When ZrLiSi (space group P-6m2) is calculated with r2SCAN meta-GGA, the unit cell volume (Z = 1) is 48.34 Å³ and the volume per atom is 16.11 Å³. When orthorhombic TaNb₁₂Sb₃ (space group Pmmm) is calculated with r2SCAN meta-GGA, the unit-cell volume is 294.7 Å³ and the number of formula units Z is 1. When tetragonal TiNi₂Al₃ (space group P4/mmm) is calculated with GGA-PBEsol, the unit cell volume is 78.40 Å³ and the number of formula units Z is 1. When rhombohedral TiTaZnC (space group R3m) is calculated with PET-MAD-S 1.6 (machine-learned potential), the volume of the unit cell (hexagonal axes, 12 atoms) is 164.4 Å³.